Calculated properties

Crystal & Symmetry & System & Theory & Density of states within about 0.4 eV of the Fermi energy [states/eV per atom] \\
\hline
Ca2GaAl & Cmcm & In substituting for Al, 1 in 8 & HSE06 & 0.464 \\
ScInTe$_2$ & #164 & (1,1) superlattice & HSE06 & 0.094 \\
In$_3$Al$_3$N$_4$As$_2$ & #156 & - & PBEsol & 0.150 \\
Cr2O & Pbcn & on the lattice of Cr2N & LDA & 1.117 \\
Ti$_5$AgAl$_4$ & #123 & neutral Al monovacancy (site 1 of 2), supercell of 40 atoms & PBEsol & 0.956 \\
Y$_2$RuPt$_3$Ga$_4$ & #115 & - & PBEsol & 0.518 \\
Hf$_3$STe$_5$ & #156 & - & r2SCAN & 0.170 \\
NiAs-type SnCu & - & As-for-Cu substitution, 12.5% As doping & HSE06 & 0.322 \\